Computed values

strontium silver iron chloride (SrAgFe₂Cl₈) (C2/m, #12) by r2SCAN+U+rVV10 → electron occupation of the 4d subshell per silver atom 9.9, occupied Ag 4d band center relative to the valence band maximum -2.19 eV, electron occupation of the 3d subshell per iron atom 6.0, occupied Fe 3d band center relative to the valence band maximum -5.21 eV, electron occupation of the 3p subshell per chlorine atom 5.6, occupied Cl 3p band center relative to the valence band maximum -3.07 eV
intermetallic HfTaMo₂ (P4/mmm, #123) by r2SCAN → interband imaginary permittivity ε″ at 3 eV 16, interband imaginary permittivity ε″ at 5 eV 14
calcite-type AlBO₃ (R-3c, #167) by a learned potential, quasi-harmonic to first order, on a structure that the potential relaxed and DFT didn't → direction-averaged linear CTE at 300 K (MLIP) 5.1 ppm/K, average linear CTE (300–1000 K, MLIP) 7.0 ppm/K, Grüneisen parameter γ at 300 K (MLIP) 1.16, (∂P/∂T)_V at 300 K from a machine-learned interatomic potential 3.36 MPa/K, a-axis CTE at 300 K (MLIP) 3.2 ppm/K, MLIP-predicted axial thermal expansion coefficient α_b at 300 K 3.2 ppm/K
potassium calcium tantalum sulfide (KCaTaS₄) (P2₁/m, #11) by r2SCAN+rVV10 → b-axis hole mass m_h,b 0.56 mₑ, hole effective mass at 20° from the a axis 3.9 mₑ, hole effective mass along a direction 7° from [101] 6.8 mₑ
Ca₂Zn₃Se₃TeS (Cm, #8) by PET-OMat-S (machine-learned potential) → formation energy per atom -1.1 eV/atom
Na3Ca2SbO6 (Fddd) by r2SCAN → avg. Bader vol. (Na) 8.3 Å3, avg. Bader vol. (Ca) 11.5 Å3, avg. Bader vol. (Sb) 9.4 Å3, avg. Bader vol. (O) 16.1 Å3
niobium oxide (Nb₂O₅) (P2₁/m, #11), p-type carriers by r2SCAN with spin–orbit coupling → peak relaxation-time-normalized power factor at 300 K 13 ×10¹⁰ W/(m K² s), peak relaxation-time-normalized power factor at 600 K 22 ×10¹⁰ W/(m K² s), peak relaxation-time-normalized power factor at 900 K 25 ×10¹⁰ W/(m K² s)
bismuth selenide (Bi₂Se₃) (P2₁/m, #11), (10-1) slab, Se termination above Se and Bi by r2SCAN+rVV10 → vertical relaxation of surface selenium (negative towards the centre of the slab) 0.02 angstrom
yttrium chromium aluminum germanide (Y₃CrAl₃Ge₂) (P-62m, #189) by r2SCAN → average Bader charge of Y 1.55 e, average Bader charge of Cr -0.89 e, average Bader charge of Al 0.24 e, average Bader charge of Ge -2.24 e
barium bismuth oxide (Ba₂BiO₄) (P1, #1), Hᵢ by r2SCAN with HSE06 band edges (remark: further charges may be stable) → (+/−) charge transition level above the VBM 0.55 eV
strontium tin oxide (Sr₂Sn₃O₈) (C2/m, #12), at 600 K by r2SCAN → cubic anharmonic force as a percentage of the harmonic force at classical thermal displacements 21, % of heat-carrying phonon scattering from 4ph processes 7, tunnelling contribution as a percentage of thermal conductivity 8
Sn₀.₃₇Ga₀.₃₅In₀.₂₈O₁.₆₈₅ glass by r2SCAN+rVV10 (remark: a learned potential made the glass) → mean Born effective charge of gallium 3.01 e, mean Born effective charge of indium 3.33 e, mean Born effective charge of oxygen -2.06 e, mean Born effective charge of tin 4.04 e
K₂Sn(NH₂)₆ (R-3, #148), p-type carriers by r2SCAN with spin–orbit coupling (remark: The holes are so heavy that they may hop rather than move in bands, which the calculation assumes) → peak relaxation-time-normalized power factor at 300 K 12 ×10¹⁰ W/(m K² s), peak relaxation-time-normalized power factor at 600 K 9.9 ×10¹⁰ W/(m K² s), peak relaxation-time-normalized power factor at 900 K 8.7 ×10¹⁰ W/(m K² s)
fergusonite LaNbO4 (C2/c), (010) surface by r2SCAN → surface ionization energy 7.2 eV
brannerite-type ZnV2O6 (C2/m), Zn vacancy by r2SCAN with HSE06 band edges → zero-phonon line for electron capture in charge state +3 3.02 eV, Franck–Condon relaxation energy on electron trapping by the +3 charge state 1.68 eV, mean energy of the phonons coupled to electron capture by a center of charge +3 28 meV, lower bound to the Huang-Rhys S factor for electron capture at a centre in charge state +3 60.2, classical activation energy for non-radiative electron capture by a centre of charge +3 0.27 eV, emission maximum assuming radiative electron capture by a center of charge +3 1.34 eV
ilmenite-type CaSnO₃ by r2SCAN → mass density 5.14 g/cm3, energy relative to the most stable decomposition products 13 meV per atom, cohesive energy per atom 5.26 eV/atom [measured: CaSnO3 (perovskite type, Pnma): density = 5.572 g/cm³ (X-ray cell volume)]
GaOCl (Pmmn, #59), at 600 K by r2SCAN+rVV10 → cutoff frequency for 50% of the phonon heat transport 61 cm⁻¹, cutoff frequency for 90% of the phonon heat transport 253 cm⁻¹
radium tungsten oxide (RaWO₄) (I4₁/a, #88) by r2SCAN shifted to the HSE06 gap → n(E ⊥ c) at 589 nm 1.90, refractive index along the c axis at 589 nm 1.88
Ca2Bi2O7 (C2/m) by r2SCAN → average distance from the Ca site to its 6 nearest neighbors 2.366 angstrom
strontium silver indium fluoride (SrAgInF₆) (P4₂nm, #102) by r2SCAN shifted to the HSE06 gap → optical absorption edge at 1 μm⁻¹ (direct transitions only) 4.85 eV, calculated absorption onset energy minus bandgap 0.73 eV, optical absorption edge at 10 μm⁻¹ (direct transitions only) 7.65 eV, absorption coefficient at 589 nm from direct transitions 0.00 per μm, ideal PCE at 0.5 μm absorber thickness (direct transitions only) 0.0 %
Ni(NO3)2·6H2O (P-1) by r2SCAN+U+rVV10 → effective mass of holes at 3° to the b-axis 6.2 mₑ, hole mass 12° off the bc-plane normal 33 mₑ
NbFeSb (F-43m), C on Sb's site, in the growth that favours it most by r2SCAN with HSE06 band edges (remark: further charges may be stable) → formation energy ΔE_f with the Fermi level at the center of the bandgap 5.61 eV
1T-TaSe₂–ML SnS₂ interface by r2SCAN+rVV10 → work per unit area to rigidly separate the interface 0.237 J/m2, vertical distance between the monolayer and the surface 3.40 angstrom, work function Φ of the contact 4.82 eV
L10 MnPd by HSEsol → calculated VBM–CBM gap 0.0 eV
SiSeS (P2₁/c, #14), N_S by HSE06 → (0/−) charge transition level above the VBM 0.99 eV, (0/−) charge transition level below the CBM 2.70 eV
AlAsO₄ (P3₁21, #152), electron carriers by r2SCAN with spin–orbit coupling → absolute Seebeck coefficient S(T = 600 K) at doping level N = 1e+18 cm⁻³ -495 μV/K, absolute Seebeck coefficient S(T = 600 K) at doping level N = 1e+19 cm⁻³ -299 μV/K, absolute Seebeck coefficient S(T = 600 K) at doping level N = 1e+20 cm⁻³ -126 μV/K
Hf(10-11)/AlInP₂(100) [zincblende (110)] stack by r2SCAN+rVV10 (remark: this method failed a lab check: work of separation) → interfacial work of separation 2.62 J/m2
calcium copper silicide (CaCu₂Si) (P6₃/mmc, #194) by r2SCAN (remark: metallic, and in good metals electrons carry most of the heat) → carrier thermal conductivity at 300 K according to the Wiedemann–Franz law 60 W/m·K, Pugh ratio (K/G) 1.70, longitudinal wave velocity 5.40 km/s, transverse sound velocity 3.10 km/s, average elastic wave velocity v_m 3.44 km/s, θ_D 393 K, minimum lattice thermal conductivity κ_min 0.95 W/m·K
Sn(100) on ZrO2(001) (tetragonal zirconia structure) by r2SCAN+rVV10 (remark: this method failed a lab check: a work of adhesion's change between two substrates) → interfacial work of separation 0.460 J/m2, adhesion work (no more than twice the surface energy of the metal) 0.459 J/m2, θ_c 103 deg
ordered Cs₀.₅Na₀.₅HgF₄ (P-1, #2) by r2SCAN → avg. Bader vol. (Cs) 35.9 Å3, avg. Bader vol. (Na) 8.4 Å3, avg. Bader vol. (Hg) 17.4 Å3, avg. Bader vol. (F) 15.7 Å3
LiInW2O8 (C2/c) by r2SCAN → average Li vibrational frequency ω_av 283 cm⁻¹, average In vibrational frequency ω_av 168 cm⁻¹, average W vibrational frequency ω_av 195 cm⁻¹, average O vibrational frequency ω_av 478 cm⁻¹
Li₂AgAsS₄ (I-42m, #121) by MS2 → orientationally averaged effective hole mass (harmonic average) 1.338 mₑ